Computed values

r2SCAN gives GaGeV<sub>6</sub> [Pm-3] a computed energy band gap of 0.0 eV.
r2SCAN predicts that CdGaSm [P-62m] has an electron occupation of the 4p subshell per gallium atom of 2.9 and a normalized first moment of the occupied Ga 4p projected density of states about E<sub>F</sub> of -2.05 eV.